Tl2NiAs2O6 (space group P-1) was studied in r2SCAN+U+rVV10, where its cell volume (Z = 1) equals 182.1 Å³ and its volume per atom equals 16.55 Å³.